Simulation summary

According to PET-OMAD-S (machine-learned potential), Mo2TaHf (space group P4/mmm) has a Voigt–Reuss–Hill shear modulus of 38.19 GPa, an isotropic Young's modulus in the Voigt–Reuss–Hill (VRH) scheme of 106.6 GPa, a stiffness matrix element C11 of 246.2 GPa, a stiffness matrix element C12 of 141.1 GPa, a stiffness matrix element C13 of 134.6 GPa and a stiffness matrix element C33 of 231.4 GPa. According to PET-OMAD-S (machine-learned potential), NbTiK2O6 (space group Fm-3m) has a Voigt–Reuss–Hill shear modulus of 96.11 GPa, an isotropic Young's modulus in the Voigt–Reuss–Hill (VRH) scheme of 241.3 GPa, a stiffness matrix element C11 of 344.0 GPa, a stiffness matrix element C12 of 74.73 GPa, a stiffness matrix element C44 of 76.50 GPa and a Poisson's ratio (Voigt–Reuss–Hill average) of 0.256. At the SevenNet-l3i5 (machine-learned potential) level, In2Ce (space group Cmmm) shows a Voigt–Reuss–Hill shear modulus of 13.93 GPa, an isotropic Young's modulus in the Voigt–Reuss–Hill (VRH) scheme of 37.88 GPa, a Poisson's ratio (Voigt–Reuss–Hill average) of 0.360, a longitudinal wave velocity of the polycrystalline aggregate of 2.854 km s⁻¹, a transverse acoustic velocity vT in polycrystalline form of 1.335 km s⁻¹ and a Debye temperature from elastic wave velocities of 150.7 K. According to DFT (PBEsol), LiPbBi (space group P4/nmm) has a Voigt–Reuss–Hill shear modulus of 17.88 GPa, an isotropic Young's modulus in the Voigt–Reuss–Hill (VRH) scheme of 46.54 GPa, a stiffness matrix element C11 of 65.05 GPa, a stiffness matrix element C12 of 34.07 GPa, a stiffness matrix element C13 of 24.09 GPa and a stiffness matrix element C33 of 58.61 GPa. According to DFT (PBEsol), Au2KAsO4 (space group I222) has a Voigt–Reuss–Hill shear modulus of 7.95 GPa, an isotropic Young's modulus in the Voigt–Reuss–Hill (VRH) scheme of 21.93 GPa, a Poisson's ratio (Voigt–Reuss–Hill average) of 0.379, a longitudinal wave velocity of the polycrystalline aggregate of 2.422 km s⁻¹ and a transverse acoustic velocity vT in polycrystalline form of 1.068 km s⁻¹. According to PET-OMat-S (machine-learned potential), KLiCu2Br4 (space group I222) has a Voigt–Reuss–Hill shear modulus of 4.79 GPa, an isotropic Young's modulus in the Voigt–Reuss–Hill (VRH) scheme of 12.35 GPa, a Poisson's ratio (Voigt–Reuss–Hill average) of 0.290, a longitudinal wave velocity of the polycrystalline aggregate of 2.163 km s⁻¹, a transverse acoustic velocity vT in polycrystalline form of 1.177 km s⁻¹ and a Debye temperature from elastic wave velocities of 126.3 K. According to SevenNet-l3i5 (machine-learned potential), Cu3Fe (space group I4/mmm) has a Voigt–Reuss–Hill shear modulus of 40.83 GPa, an isotropic Young's modulus in the Voigt–Reuss–Hill (VRH) scheme of 111.1 GPa, a stiffness matrix element C11 of 162.7 GPa, a stiffness matrix element C12 of 105.0 GPa, a stiffness matrix element C13 of 128.7 GPa and a stiffness matrix element C33 of 152.4 GPa. At the SG4 level, Sr2Ba2S3O (space group I4/mmm) shows a Voigt–Reuss–Hill shear modulus of 29.85 GPa, an isotropic Young's modulus in the Voigt–Reuss–Hill (VRH) scheme of 75.19 GPa, a maximum phonon frequency at Γ (simulation cell) of 312.7 cm⁻¹, a Poisson's ratio (Voigt–Reuss–Hill average) of 0.259, a longitudinal wave velocity of the polycrystalline aggregate of 4.615 km s⁻¹ and a transverse acoustic velocity vT in polycrystalline form of 2.631 km s⁻¹. According to PET-OMat-S (machine-learned potential), Al2AuNi3 (space group P6/mmm) has a Voigt–Reuss–Hill shear modulus of 52.99 GPa, an isotropic Young's modulus in the Voigt–Reuss–Hill (VRH) scheme of 139.6 GPa, a stiffness matrix element C11 of 216.3 GPa, a stiffness matrix element C12 of 124.9 GPa, a stiffness matrix element C13 of 65.00 GPa and a stiffness matrix element C33 of 209.9 GPa. At the PET-MAD-S 1.6 (machine-learned potential) level, Y2Zn3MgSi4 (space group Fmmm) shows a Voigt–Reuss–Hill shear modulus of 39.30 GPa, an isotropic Young's modulus in the Voigt–Reuss–Hill (VRH) scheme of 100.8 GPa, a maximum phonon frequency at Γ (simulation cell) of 469.5 cm⁻¹, a Poisson's ratio (Voigt–Reuss–Hill average) of 0.282, a longitudinal wave velocity of the polycrystalline aggregate of 5.223 km s⁻¹ and a transverse acoustic velocity vT in polycrystalline form of 2.878 km s⁻¹. At the PET-OMat-S (machine-learned potential) level, Sn5CdSe6 (space group C2/m) shows a Voigt–Reuss–Hill shear modulus of 18.82 GPa, an isotropic Young's modulus in the Voigt–Reuss–Hill (VRH) scheme of 49.87 GPa, a Poisson's ratio (Voigt–Reuss–Hill average) of 0.325, a longitudinal wave velocity of the polycrystalline aggregate of 3.479 km s⁻¹, a transverse acoustic velocity vT in polycrystalline form of 1.773 km s⁻¹ and a Debye temperature from elastic wave velocities of 196.5 K. At the PET-OMat-S (machine-learned potential) level, AuNiS2 (space group P2/c) shows a Voigt–Reuss–Hill shear modulus of 29.01 GPa, an isotropic Young's modulus in the Voigt–Reuss–Hill (VRH) scheme of 78.64 GPa, a relative total energy (C2/c phase taken as zero) of 19.45 meV/atom, a Poisson's ratio (Voigt–Reuss–Hill average) of 0.355, a longitudinal wave velocity of the polycrystalline aggregate of 4.111 km s⁻¹ and a transverse acoustic velocity vT in polycrystalline form of 1.948 km s⁻¹. At the PET-OMAD-S (machine-learned potential) level, Ti4C3As (space group R-3m) shows a Voigt–Reuss–Hill shear modulus of 89.26 GPa, an isotropic Young's modulus in the Voigt–Reuss–Hill (VRH) scheme of 231.2 GPa, a stiffness matrix element C11 of 324.5 GPa, a stiffness matrix element C12 of 125.6 GPa, a stiffness matrix element C13 of 122.8 GPa and a stiffness matrix element C33 of 301.8 GPa. According to MACE-MPA-0+D3(BJ) (machine-learned potential), Bi2S2Se (space group R3m) has a Voigt–Reuss–Hill shear modulus of 18.67 GPa, an isotropic Young's modulus in the Voigt–Reuss–Hill (VRH) scheme of 48.66 GPa, a stiffness matrix element C11 of 83.01 GPa, a stiffness matrix element C12 of 31.88 GPa, a stiffness matrix element C13 of 30.26 GPa and a stiffness matrix element C33 of 42.32 GPa. According to PET-OMat-S (machine-learned potential), GaAlInP2Sb (space group Cm) has a Voigt–Reuss–Hill shear modulus of 30.10 GPa, an isotropic Young's modulus in the Voigt–Reuss–Hill (VRH) scheme of 76.52 GPa, a maximum phonon frequency at Γ (simulation cell) of 400.0 cm⁻¹, an energy of mixing ΔE_mix (reference states: InGa2P2Sb and InAl2P2Sb, both in space group Cm) of 8.339 meV/atom, a Poisson's ratio (Voigt–Reuss–Hill average) of 0.271 and a Vickers hardness HV from an empirical formula of 4.545 GPa. According to PET-OMat-S (machine-learned potential), Rh5CoNb2 (space group I4/mmm) has a Voigt–Reuss–Hill shear modulus of 134.7 GPa, an isotropic Young's modulus in the Voigt–Reuss–Hill (VRH) scheme of 337.5 GPa, a maximum phonon frequency at Γ (simulation cell) of 246.2 cm⁻¹, an energy of mixing ΔE_mix (reference states: NbRh3 and NbCo3, both in space group Pm-3m) of 13.21 meV/atom, a Poisson's ratio (Voigt–Reuss–Hill average) of 0.253 and a longitudinal wave velocity of the polycrystalline aggregate of 6.106 km s⁻¹.